With revPBE, we obtain for hcp zinc a volume of the conventional unit cell (2 atoms) of 31.30 Å³. With r2SCAN, we obtain for LaGaN2 (P3121) a volume of the conventional unit cell (Z = 3) of 182.4 Å³ and a volume per atom of 15.20 Å³. With r2SCAN, we obtain for Al2 O6 Sc1 Y1 (I41/a) a volume of the conventional unit cell (160 atoms) of 1757 Å³. Calculations on B2 Ga1 P2 Sb1 (P3m1) with HISS yield a volume of the conventional unit cell of 97.95 Å³ and a number of formula units Z of 1.